{"compound": "Hg₂C₂S₃I₄", "space_group": "P2₁/c", "method": "r2SCAN+rVV10", "electron mass (at 20° from the normal to the bc plane) [m_e]": 1.2, "electron mass (along b) [m_e]": 2.7, "electron mass (at 20° from c) [m_e]": 6.2}
{"compound": "SnTl₂Cl₂F₂", "space_group": "I4/mmm", "method": "r2SCAN+rVV10", "electron mass (in the ab plane) [m_e]": 1.3, "electron mass (along c) [m_e]": 0.39}
{"compound": "α-germanium(IV) nitride", "method": "DFT (r2SCAN)", "electron mass (in the ab plane) [m_e]": 0.27, "electron mass (along c) [m_e]": 0.26}
{"compound": "Zn₆O₁₁B₃H", "space_group": "R3c", "method": "DFT (r2SCAN)", "electron mass (in the ab plane) [m_e]": 0.46, "electron mass (along c) [m_e]": 0.44}
{"compound": "La₄N₂Te₂Se", "space_group": "C2/m", "method": "r2SCAN+rVV10", "electron mass (along b) [m_e]": 0.35, "electron mass (at 3° from c) [m_e]": 2.0, "electron mass (at 3° from the normal to the bc plane) [m_e]": 7.2}
{"compound": "NpCeTl₂Se₄", "space_group": "P2/m", "method": "r2SCAN+rVV10", "electron mass (along b) [m_e]": 6.6, "electron mass (at 3° from [10−1]) [m_e]": 10, "electron mass (at 8° from [101]) [m_e]": 17}
{"compound": "SnZnRb₂Br₆", "space_group": "R3̄", "method": "r2SCAN+rVV10", "electron mass (in the ab plane) [m_e]": 0.30, "electron mass (along c) [m_e]": 0.33}
{"compound": "Li3NpO4", "space_group": "I4/mmm", "method": "DFT (r2SCAN)", "electron mass (in the ab plane) [m_e]": 3.3}